When Zn6S5Te (Cm) is calculated with r2SCAN, the unit cell volume is 502.9 Å³ and the number of atoms in the cell is 24.
We ran PET-OMat-S (machine-learned potential) on Li2O (Fm-3m) and found that its cell volume V (12 atoms) is 99.00 Å³ and its volume per atom is 8.250 Å³.
We ran r2SCAN on NiAuTe (F-43m) and found that its cell volume (12 atoms) is 228.1 Å³ and its volume per atom is 19.01 Å³.
We ran r2SCAN on LaPtGe (P-6m2) and found that its volume of the conventional unit cell (Z = 3) is 206.6 Å³.